Calculated properties

Formula; Method; Remark; Calculated energy gap including band tails [eV]
amorphous lanthanum silicon aluminum oxynitride (Si/(La+Si+Al) = 0.36, Al/(La+Si+Al) = 0.13, N/(N+O) = 0.2); HSE06; a learned potential made the glass; 4.347